DFT results

crystal & space group & system & method & result \\
\hline
Sr2TiSnO6 & C2/m & - & PBEsol & lowest Γ-point phonon frequency excluding acoustic modes (imaginary reported as negative) 60.91 cm⁻¹; ε_∞ (isotropic average) 5.013; direction-averaged n(0) 2.239 \\
F3Mn2O & Imma, no. 74 & - & r²SCAN+U & net magnetization 1.50 μB/atom \\
YAgSe2 & P-421m & - & r²SCAN & 1D u_rms(Ag) at 0 K 0.052 Å; 1D u_rms(Y) at 0 K 0.042 Å; 1D u_rms(Se) at 0 K 0.044 Å \\
C3Hf2V & I4/mmm, no. 139 & (110) face, 6.7 Å slab & r²SCAN & surface energy per unit area 1.44 J m-2 \\